When Nb19.4Si7.4La4O69.2 glass is calculated with r2SCAN+rVV10 (remark: a learned potential made the glass; this method failed its lab check; its conductivities tend to be low), the Allen-Feldman thermal conductivity (100 K) is 0.343 W/(m K), the Allen-Feldman thermal conductivity (150 K) is 0.462 W/(m K), the Allen-Feldman thermal conductivity (200 K) is 0.548 W/(m K), the Allen-Feldman thermal conductivity (250 K) is 0.611 W/(m K), the Allen-Feldman thermal conductivity (400 K) is 0.722 W/(m K) and the Allen-Feldman thermal conductivity (500 K) is 0.760 W/(m K).

When germanium-antimony-tellurium-selenium glass (28 at.% Ge, 16 at.% Sb, 29 at.% Te and 27 at.% Se) is calculated with r2SCAN+rVV10 (remark: a learned potential made the glass; this method failed its lab check; its conductivities tend to be low), the Allen-Feldman thermal conductivity (600 K) is 0.151 W/(m K).

We ran r2SCAN+rVV10 on germanium-antimony-tellurium glass (6 at.% Ge, 37 at.% Sb and 57 at.% Te) (remark: a learned potential made the glass; this method failed its lab check; its conductivities tend to be low) and found that its Allen-Feldman thermal conductivity (600 K) is 0.160 W/(m K).

We ran r2SCAN+rVV10 on SiB0.186C0.243 glass (ρ = 2.314 g/cm³) (remark: a learned potential made the glass; this method failed its lab check; its conductivities tend to be low) and found that its Allen-Feldman thermal conductivity (600 K) is 0.840 W/(m K).

When silicon-arsenic-tellurium-sulfur glass (14 at.% Si, 9 at.% As, 71 at.% Te and 6 at.% S) is calculated with r2SCAN+rVV10 (remark: a learned potential made the glass; this method failed its lab check; its conductivities tend to be low), the Allen-Feldman thermal conductivity (100 K) is 0.110 W/(m K), the Allen-Feldman thermal conductivity (150 K) is 0.113 W/(m K), the Allen-Feldman thermal conductivity (200 K) is 0.115 W/(m K), the Allen-Feldman thermal conductivity (250 K) is 0.116 W/(m K), the Allen-Feldman thermal conductivity (400 K) is 0.116 W/(m K) and the Allen-Feldman thermal conductivity (500 K) is 0.116 W/(m K).

When silicon-antimony-tellurium-selenium glass (13 at.% Si, 20 at.% Sb, 35 at.% Te and 32 at.% Se) is calculated with r2SCAN+rVV10 (remark: a learned potential made the glass; this method failed its lab check; its conductivities tend to be low), the Allen-Feldman thermal conductivity (600 K) is 0.133 W/(m K).

We ran r2SCAN+rVV10 on amorphous As28Se72 (remark: a learned potential made the glass; this method failed its lab check; its conductivities tend to be low) and found that its Allen-Feldman thermal conductivity (600 K) is 0.142 W/(m K).

When Si20.6P8.2Y3.9O67.4 glass is calculated with r2SCAN+rVV10 (remark: a learned potential made the glass; this method failed its lab check; its conductivities tend to be low), the Allen-Feldman thermal conductivity (100 K) is 0.405 W/(m K), the Allen-Feldman thermal conductivity (150 K) is 0.544 W/(m K), the Allen-Feldman thermal conductivity (200 K) is 0.638 W/(m K), the Allen-Feldman thermal conductivity (250 K) is 0.707 W/(m K), the Allen-Feldman thermal conductivity (400 K) is 0.832 W/(m K) and the Allen-Feldman thermal conductivity (500 K) is 0.879 W/(m K).

We ran r2SCAN+rVV10 on Si33.6Zr5.5O26.8N34.1 glass (remark: a learned potential made the glass; this method failed its lab check; its conductivities tend to be low) and found that its Allen-Feldman thermal conductivity (600 K) is 1.27 W/(m K).

We ran r2SCAN+rVV10 on amorphous Ti64Hf14Nb13Si9 oxide (remark: a learned potential made the glass; this method failed its lab check; its conductivities tend to be low) and found that its Allen-Feldman thermal conductivity (600 K) is 1.20 W/(m K).

When tin-germanium-arsenic-tellurium glass (8 at.% Sn, 41 at.% Ge, 20 at.% As and 31 at.% Te) is calculated with r2SCAN+rVV10 (remark: a learned potential made the glass; this method failed its lab check; its conductivities tend to be low), the Allen-Feldman thermal conductivity (100 K) is 0.166 W/(m K), the Allen-Feldman thermal conductivity (150 K) is 0.175 W/(m K), the Allen-Feldman thermal conductivity (200 K) is 0.179 W/(m K), the Allen-Feldman thermal conductivity (250 K) is 0.181 W/(m K), the Allen-Feldman thermal conductivity (400 K) is 0.183 W/(m K) and the Allen-Feldman thermal conductivity (500 K) is 0.184 W/(m K).

We ran r2SCAN+rVV10 on Si28.6Sr4.3Ca2.9O64.3 glass (remark: a learned potential made the glass; this method failed its lab check; its conductivities tend to be low) and found that its Allen-Feldman thermal conductivity (600 K) is 0.944 W/(m K).